KLu2FeSe6 (space group R-3); r2SCAN; volume of the conventional unit cell (hexagonal axes, Z = 3) 847.3 Å³
NbSiC2 (space group Pmc21); r2SCAN; volume of the conventional unit cell 94.54 Å³; number of formula units Z 2